compound; symmetry; system; method; remark; result
ScCoGa; P-62m; -; DFT-r2SCAN; -; "rigidity modulus 47.1 GPa; elastic modulus 123 GPa; Poisson's ratio 0.31; mass density 6.23 g/cm3; bulk modulus 107 GPa; universal anisotropy 0.61"
rhombohedral Cd4 Mg1 Te5; R3m, #160; Te_i defect, at the allowed chemical potentials that minimize its formation energy; r2SCAN+rVV10 with HSE06 band edges; -; "E_f(q = +2, EF = E_VBM) 1.48 eV; E_f(q = +1, EF = E_VBM) 1.58 eV; E_f(q = 0, EF = E_VBM) 1.71 eV; E_f(q = -1, EF = E_VBM) 3.86 eV; E_f(q = -2, EF = E_VBM) 5.75 eV"
P-3m1 La2O3(0001) on Pmc21 ScAlN2(010) [wurtzite (10-10)]; -; -; r2SCAN+rVV10; -; "work of separation 1.68 J m⁻²; shortest film–substrate distance 2.01 Å; interfacial dipole 0.32 eV"
Nb5Ga2Ge; I4/mcm; -; DFT-r2SCAN; -; "plasma frequency 2.95 eV; rms band velocity at the Fermi level 2.71 ×10⁵ m/s; resistivity–mean free path product (ρλ) 17.1 ×10⁻¹⁶ Ω m²; minimum unscreened plasma frequency 2.33 eV; max. plasma freq. 3.92 eV; electrical resistivity times electron mean free path (ρ·λ) for transport along the best axis 10.8 ×10⁻¹⁶ Ω m²"
cubic TbN (terbium nitride); Fm-3m, #225; -; DFT-HSE06; -; "S (undoped, τ ∝ 1/DOS, 600 K) -528 μV K⁻¹; S (undoped, τ ∝ 1/DOS, 900 K) -380 μV K⁻¹"
monoclinic Ag5 La4 Rh2; P2/m, #10; -; DFT-r2SCAN; -; "elastic stiffness C44 22.2 GPa; elastic stiffness C55 22.8 GPa; elastic stiffness C66 18.8 GPa; elastic stiffness C15 -10.5 GPa; elastic stiffness C25 2.1 GPa; elastic stiffness C35 7.6 GPa"
monoclinic Cr2 Se6 Te1 Tl2; C2/m, #12; -; r2SCAN+rVV10; -; "site-resolved magnetic moment (Cr) 2.94 μB; site-resolved magnetic moment (Te) 0.07 μB"
SrPd2ZnAl; I-4m2; -; DFT-r2SCAN; -; "energy width ΔE of the hyperbolic window 0.00 eV; mean imaginary part of the interband dielectric function from 800 to 2500 nm 34"
monoclinic NaInCr2O8·2H2O; C2/m, #12; -; DFT-r2SCAN; -; "minimum oxygen–hydrogen bond distance d_min 0.98 Å; minimum chromium–oxygen bond distance d_min 1.60 Å; minimum indium–oxygen bond distance d_min 2.14 Å; minimum sodium–oxygen bond distance d_min 2.54 Å"
orthorhombic C4 Co1 Sc3; Immm, #71; -; DFT-r2SCAN; -; "logarithmic volume derivative of the magnetic moment 10.3; bulk modulus 182 GPa"
hexagonal S3 Se1 W2; P-6m2, #187; -; DFT-HSE06; -; "calculated smallest valence-to-conduction band separation at the same k-point 1.44 eV; calculated energy gap including spin-orbit interaction 1.14 eV; calculated lowest direct bandgap including spin-orbit interaction 1.14 eV"
Mg2CuIn; Amm2; -; DFT-r2SCAN; -; "Cu-3d N(EF) per eV per Cu atom 0.055; In-5s N(EF) per eV per In atom 0.064; In-5p N(EF) per eV per In atom 0.45"
monoclinic Ca3 N7 P3; P2/c, #13; 300 K; DFT-r2SCAN; -; "phonon thermal conductivity (κph) 1.9 W/m-K; monoisotopic lattice thermal conductivity 1.9 W/m-K; κL at 100 nm grain size 1.8 W/m-K; lattice thermal diffusivity αL 0.86 mm²/s; volumetric heat capacity at constant volume 2.17 MJ/(m³ K); specific-heat-weighted anharmonic phonon linewidth in percent of frequency 6.5"
tetragonal Be1 Cu1 Se2; I-42d, #122; -; BEEF-vdW; -; mean density of states in a window of roughly ±0.2 eV centred on EF 0.730 states/eV per atom
tetragonal Mn1 Pd3 Sb1; P4/mmm, #123; -; DFT-r2SCAN; -; V/N 16.6 Å³ per atom
trigonal Bi2 Br9 Cs2 K1; P-3m1, #164; -; r2SCAN+rVV10 shifted to the HSE06 gap; -; "n(E ⊥ c) at 589 nm 2.19; index of refraction for c-polarized light (589 nm) 2.20"
hexagonal Cu1 Ge1 Ho1; P63/mmc, #194; -; DFT-HSE06; -; "thermopower S (undoped, T = 300 K) -12 μV K⁻¹; thermopower S (undoped, T = 600 K) -23 μV K⁻¹; thermopower S (undoped, T = 900 K) -30 μV K⁻¹"
orthorhombic Al2 As2 Mg1 Se1; Imm2, #44; -; DFT-HSE06; -; calculated E_gap 2.61 eV
rhombohedral Mg2 Ni3 P1; R-3m, #166; -; DFT-r2SCAN; -; "elastic stiffness C11 247 GPa; elastic stiffness C12 81.9 GPa; elastic stiffness C13 84.5 GPa; elastic stiffness C33 305 GPa; elastic stiffness C44 68.5 GPa; elastic stiffness C14 6.2 GPa"
tetragonal Al2 Ga1 Pt1 Sr1; I4mm, #107; -; DFT-r2SCAN; metallic, and in good metals electrons carry most of the heat; "bulk/shear modulus ratio 1.84; longitudinal wave speed cL 4.62 km/s; speed of sound (transverse waves) 2.59 km/s; Debye sound velocity vD 2.89 km/s; Debye temperature 315 K; glass limit of κ_lat 0.73 W/m-K"
Mg6IrIn2; P-62m; -; DFT-r2SCAN; -; "absorption cross section per particle volume (C_abs/V) for a small sphere immersed in water, 400 to 700 nm 13 μm²/μm³; absorption cross section per particle volume (C_abs/V) for a small sphere immersed in water, 700 to 1350 nm 3.5 μm²/μm³"
HfVGa; Imma; -; r2SCAN+SOC; -; spin magnetisation 0.06 T
monoclinic Mo1 O7 Te1 Zn2; P21, #4; 300 K; DFT-r2SCAN; -; "third-order anharmonic force in classically sampled thermal configurations as a percent of the harmonic force 15; 100 × τ_4ph⁻¹/τ_total⁻¹ for heat-carrying modes 16; coherences' conductivity κC as a percentage of total lattice thermal conductivity 26"
vertical PtS2/HfSSe heterostructure of monolayers; -; -; r2SCAN+rVV10 with HSE06 band edges; this method failed a lab check: barrier for holes; valence-band offset (HfSSe minus PtS2) 0.691 eV